Computed values

| formula | symmetry | case | functional | remark | (1+/0) charge transition level above the VBM [eV] | (1+/0) charge transition level below the CBM [eV] |
|---|---|---|---|---|---|---|
| KNb3O8 | Cmcm | H interstitial defect (H_i) | DD-RSH-CAM | further charges may be stable | 4.90 | 0.79 |